Computed values

AgSbBr4 in C2/c, no. 15 by r2SCAN+rVV10 shifted to the HSE06 gap → zero-frequency electronic refractive index 2.38, high-frequency dielectric constant 5.65, refractive index at 589 nm 2.59, Δn(λ → ∞) 0.324, birefringence at 589 nm 0.522, Vd 7.3
Li2GeAt4 in C2/m, no. 12 by r2SCAN shifted to the HSE06 gap + spin-orbit coupling → zero-frequency electronic refractive index 2.85, high-frequency dielectric constant 8.15, refractive index at 589 nm 3.63, Δn(λ → ∞) 0.141, birefringence at 589 nm 0.423, optical absorption edge at 1 μm⁻¹ (direct transitions only) 1.59 eV
CsUH2Br8 in P-1, no. 2 by r2SCAN+rVV10 shifted to the HSE06 gap → zero-frequency electronic refractive index 1.88, high-frequency dielectric constant 3.53, refractive index at 589 nm 1.95, Δn(λ → ∞) 0.079, birefringence at 589 nm 0.085, Vd 15
NaTl2InBr6 in R-3 by r2SCAN+rVV10 shifted to the HSE06 gap → zero-frequency electronic refractive index 2.01, high-frequency dielectric constant 4.03, refractive index at 589 nm 2.08, Δn(λ → ∞) 0.020, birefringence at 589 nm 0.020, Vd 19
Rb2KCdF5 in Immm, no. 71 by r2SCAN shifted to the HSE06 gap → zero-frequency electronic refractive index 1.44, high-frequency dielectric constant 2.07, refractive index at 589 nm 1.45, Δn(λ → ∞) 0.009, birefringence at 589 nm 0.010, Vd 81
Rb2PaU2Se6 in C2/m, no. 12 by r2SCAN+rVV10 shifted to the HSE06 gap → zero-frequency electronic refractive index 2.82, high-frequency dielectric constant 7.95, refractive index at 589 nm 2.03, Δn(λ → ∞) 0.918, birefringence at 589 nm 0.393, optical absorption edge at 1 μm⁻¹ (direct transitions only) 0.99 eV
BaMgCdAs2 in P3m1, no. 156 by r2SCAN+rVV10 shifted to the HSE06 gap → zero-frequency electronic refractive index 3.05, high-frequency dielectric constant 9.30, refractive index at 589 nm 3.62, Δn(λ → ∞) 0.013, birefringence at 589 nm 0.043, optical absorption edge at 1 μm⁻¹ (direct transitions only) 1.40 eV
K2Ru(NO)(NO2)2Cl3 in P2_1/m, no. 11 by r2SCAN shifted to the HSE06 gap → zero-frequency electronic refractive index 1.89, high-frequency dielectric constant 3.56, refractive index at 589 nm 1.97, Δn(λ → ∞) 0.370, birefringence at 589 nm 0.439, Vd 14